vanadium tungsten oxide (VWO5) (P4/n)
functional: r2SCAN+U+rVV10
share of the heat-carrying phonons' scattering that is by four-phonon collisions at 300 K by the Boltzmann equation in r2SCAN+U: 8.1 %
free path beyond which half of the heat is carried at 300 K by the Boltzmann equation in r2SCAN+U: 28.8 nm

CrLu2O7Sb (Imma), temperature: 300
functional: r2SCAN+U
share of the heat-carrying phonons' scattering that is by four-phonon collisions at 300 K by the Boltzmann equation in r2SCAN+U: 18.1 %
free path beyond which half of the heat is carried at 300 K by the Boltzmann equation in r2SCAN+U: 10.1 nm